* Ga2AlBAs4 (P3m1): PET-OMat-S (machine-learned potential) elastic tensor component C44 38.01 GPa, ν (Hill average) 0.247, Vickers hardness (empirical model) 6.505 GPa, longitudinal sound velocity v_l (polycrystalline) 5.249 km s⁻¹, polycrystalline transverse sound velocity 3.041 km s⁻¹, θ_D from elastic constants 362.8 K
* Tl(BF4)F (P-1): r2SCAN effective mass of holes at 3° to the a-axis 1.4 mₑ, effective mass of holes in a direction inclined at 7° to [01−1] 4.4 mₑ, effective mass of holes in a direction inclined at 9° to [011] 45 mₑ
* LaSc2Ga4(1 0 0) (Immm), 10.2 Å film: PBEsol specific surface energy 1.42 J m⁻²
* RbZn4(BO3)3 (P2/c): r2SCAN number of 2p electrons per oxygen atom in filled states 5.2, centre of gravity of the occupied O 2p states with respect to the top of the valence band -3.30 eV
* Ba2EuTaO6 (R-3): r2SCAN single-crystal elastic constant C11 208 GPa, single-crystal elastic constant C12 122 GPa, single-crystal elastic constant C13 95.9 GPa, single-crystal elastic constant C33 205 GPa, single-crystal elastic constant C44 53.6 GPa, single-crystal elastic constant C14 5.5 GPa
* K3PaSe4 (Cmmm): r2SCAN+rVV10 ΔH_f -1.58 eV atom⁻¹
* paramontroseite vanadium dioxide: r2SCAN+U ρ 4.30 g cm⁻³, electronic density of states at the Fermi level N(E_F) 0.073 per eV per atom; vs expt.: density 4 g/cm³ (paramontroseite, orthorhombic)
* Pd8Ge2Se (C2/m): r2SCAN Pd 4d partial density of states at the Fermi level per eV per Pd atom 0.25, Ge 4s partial density of states at the Fermi level per eV per Ge atom 0.062, Ge 4p partial density of states at the Fermi level per eV per Ge atom 0.30, Se 4p partial density of states at the Fermi level per eV per Se atom 0.41
* BaAuScS3 (P2_1/m): r2SCAN (remark: has imaginary modes; may be too low, without LO-TO splitting) maximum phonon frequency 332 1/cm
* Bi3O2S3(1 1 6) (I4/mmm), terminated by Bi2S over Bi: r2SCAN+rVV10 specific surface energy 0.57 J m⁻²
* Zr2Ir2Au (P4/mbm): r2SCAN Zr 4d partial density of states at the Fermi level per eV per Zr atom 0.70, Ir 5d partial density of states at the Fermi level per eV per Ir atom 0.31, Au 5d partial density of states at the Fermi level per eV per Au atom 0.058
* Ag2NaTa3O9 (P-3m1): r2SCAN lowest zone-centre optic mode frequency (negative when imaginary) -54.17 1/cm, average electronic part of the relative permittivity 5.387, n_avg (long-wavelength limit, mean over directions) 2.321, birefringence Δn (n_e − n_o) -0.009